Rh7Zr3Si4 (C2/m) by DFT (r2SCAN) => unscreened plasma energy of free electrons 2.63 eV, least unscreened plasma energy over polarisations 2.25 eV, lowest plasmon 21.46 eV, sunlight absorbed by an opaque piece 43 %, daylight through a 10 nm film 19 %, width of hyperbolic range 0.00 eV
Hf4BaSe8 (R-3m) by r2SCAN+rVV10 => unscreened plasma energy of free electrons 2.88 eV, least unscreened plasma energy over polarisations 0.72 eV, lowest plasmon 1.33 eV, width of clear window above plasmon 0.69 eV, sunlight absorbed by an opaque piece 66 %, daylight through a 10 nm film 57 %